We ran HSE06 with independent particles on tetragonal Cu<sub>2</sub>CaO<sub>4</sub> (space group I4<sub>1</sub>/a) and found that its HSE06 high-frequency dielectric constant in the independent-particle approximation is 5.86.